Computed values

CdZnSe2 (R-3m) by DFT (LDA) → unit cell volume (hexagonal axes) 238.7 Å³, number of formula units Z 3
Mn₄PSbAs₂ (Cm, No. 8) by DFT-PBEsol → unit cell volume 445.2 Å³, number of atoms in the cell 32
KTl2ReF8 (P2/m) by DFT-r2SCAN → unit cell volume 246.7 Å³, number of formula units Z 1
chalcopyrite SnZnAs₂ by MACE-MPA-0 (machine-learned potential) → unit cell volume (Z = 4) 419.4 Å³, volume per atom 26.21 Å³